Simulation summary

| Formula | Symmetry | Method | Result |
|---|---|---|---|
| K1 Pb3 Sb1 Te5 | C2/m | r2SCAN+rVV10 | unit cell volume (Z = 4) 1385 Å³ |
| Pb4 S1 Te3 | C2/m | LDA | unit cell volume 479.9 Å³; number of formula units Z 2 |
| O2 S1 Sb2 | C2/c | PBEsol | unit-cell volume (Z = 4) 371.4 Å³ |
| ordered Sr0.5Ca1.5IrAgN | Pmna | PBEsol | unit cell volume (20 atoms) 389.5 Å³ |